Calculated properties

lanthanum palladium boride La3Pd7B2 (R-3m, #166); r²SCAN; energy above the ground-state hull 121 meV/atom; cohesive energy E_c 5.08 eV atom⁻¹; electronic density of states at the Fermi level N(E_F) 0.57 per eV per atom; unrenormalized Sommerfeld coefficient γ_0 16.2 mJ/(mol K²); volumetric mass density 9.44 g/cm^3
CaIr3Sn2 intermetallic (P6/mmm, #191); r²SCAN; energy above the ground-state hull 141 meV/atom; cohesive energy E_c 5.31 eV atom⁻¹; electronic density of states at the Fermi level N(E_F) 0.46 per eV per atom; unrenormalized Sommerfeld coefficient γ_0 6.48 mJ/(mol K²); volumetric mass density 11.95 g/cm^3; energy of formation including the spin-orbit interaction -0.297 eV atom⁻¹
Ni5SbTe2 (I4/mmm), at 4 GPa; PBEsol+DMFT; γ 17.096 mJ/(mol K²)
half-Heusler MgNiBi; r²SCAN; C_V at 50 K 24.9 J/(mol K); C_V at 100 K 50.4 J/(mol K); C_V at 200 K 66.9 J/(mol K); C_V at 298 K 71.1 J/(mol K); C_V at 600 K 73.8 J/(mol K); C_V at 1000 K 74.4 J/(mol K)